DFT results

PBE predicts that B4Mn2Os5 in Pbam (remark: another spin order may be lower) has a total magnetic moment of 7.78 μB/formula unit.
r2SCAN+U+rVV10 gives Cl6CuScTl in C2 a total magnetic moment of 0.00 μB/formula unit.
r2SCAN predicts that IrNb2Pt2Sn3 in Imm2 has a total magnetic moment of 0.00 μB/formula unit.
r2SCAN gives BeCd4O5 in P-42_1m a total magnetic moment of 0.00 μB/formula unit.
r2SCAN+rVV10 gives H4NaSc in P4/mmm a total magnetic moment of 0.00 μB/formula unit.
r2SCAN+rVV10 gives Cl7Nb3 in Cmce a total magnetic moment of 0.00 μB/formula unit.
BLYP gives Al3Co4 in I4/mmm (remark: another spin order may be lower) a total magnetic moment of 4.56 μB/formula unit.
HSE06 predicts that RuCo2Ni2Al5 in Cm (remark: another spin order may be lower) has a total magnetic moment of 2.39 μB/formula unit.
r2SCAN+D4 predicts that PCl5 (phosphorus(V) chloride) in C2/m has a total magnetic moment of 0.00 μB/formula unit.
r2SCANh gives La2Zr2O7 in Fd-3m a total magnetic moment of 0.00 μB/formula unit.
r2SCAN+rVV10 predicts that Pd3Se4Y in Pm-3n has a total magnetic moment of 0.00 μB/formula unit.
r2SCAN predicts that CoP3 (cobalt triphosphide) in Im-3 has a total magnetic moment of 0.00 μB/formula unit.
r2SCAN gives PdCu8 in I4/mmm a total magnetic moment of 0.00 μB/formula unit.
r2SCAN+rVV10 gives OSn2Sr6 in P2_1/c a total magnetic moment of 0.00 μB/formula unit.
PBE predicts that La3NbO6 in R-3c has a total magnetic moment of 0.00 μB/formula unit.
r2SCAN predicts that NaSrBO3 (sodium strontium orthoborate) in P2_1/c has a total magnetic moment of 0.00 μB/formula unit.
LDA gives C40 niobium disilicide a total magnetic moment of 0.00 μB/formula unit.
MVS predicts that CrAlSe3 in Cmc21 has a total magnetic moment of 3.00 μB/formula unit.
r2SCAN+rVV10 gives TaReO6 in C2 a total magnetic moment of 0.00 μB/formula unit.
r2SCAN gives Cd2Cs3F9K in P-3m1 a total magnetic moment of 1.00 μB/formula unit.
rVV10 predicts that Pb3Y5 in P6_3/mcm has a total magnetic moment of 0.00 μB/formula unit.
r2SCAN+rVV10 gives Al3BC3 in P63/mmc a total magnetic moment of 0.00 μB/formula unit.
r2SCAN predicts that YSn in Cmcm has a total magnetic moment of 0.09 μB/formula unit.
r2SCAN gives AuScSi in P6_3/mmc a total magnetic moment of 0.00 μB/formula unit.